Simulation summary

compound & space group & functional & unit cell volume [Å³] & number of formula units Z \\
\hline
TiGe & Immm & PET-MAD-S 1.6 (machine-learned potential) & 267.9 & 8 \\